DFT (r2SCAN) gives AlVTi₂C₂ (P6₃mc) a unit-cell volume of 143.9 Å³ and a number of atoms in the cell of 12.
r²SCAN+rVV10 gives Y6OsI10 (P-1) a volume of the conventional unit cell of 627.3 Å³ and a number of formula units Z of 1.
DFT (r2SCAN) gives Cr4Al13Si4 (F-43m) a unit cell volume (Z = 4) of 1273 Å³ and a volume per atom of 15.16 Å³.
DFT (PBEsol) predicts that GaIn₃P₄ (R3̄m) has a unit cell volume (hexagonal axes) of 464.2 Å³, a number of formula units Z of 3 and a volume per atom of 19.34 Å³.
r²SCAN+rVV10 gives SrInGeH (P3m1) a conventional cell volume of 86.16 Å³ and a number of formula units Z of 1.
DFT (r2SCAN) predicts that Pb₃La₆O₂ (I4/mmm) has a unit cell volume (22 atoms) of 653.8 Å³ and a volume per atom of 29.72 Å³.
r²SCAN+D4 gives AuLiSe (P4/nmm) a cell volume (6 atoms) of 114.1 Å³.
DFT (PBEsol) predicts that GaIn₃Ge₄O₁₄ (R3̄m) has a volume of the conventional unit cell (hexagonal axes) of 683.0 Å³ and a number of formula units Z of 3.
HISS gives AgPd (P2₁/m) a volume of the conventional unit cell of 65.29 Å³ and a number of atoms in the cell of 4.
DFT (r2SCAN) predicts that MoPr₂B₂O₉ (P1̄) has a unit-cell volume (Z = 2) of 361.8 Å³.
DFT (r2SCAN) gives Ni₆O₇ (P1̄) a cell volume V of 243.9 Å³, a number of atoms in the cell of 26 and a volume per atom of 9.380 Å³.
r²SCAN+U predicts that MgTlRb₂F₆ (Fm3̄m) has a unit cell volume of 660.0 Å³ and a number of atoms in the cell of 40.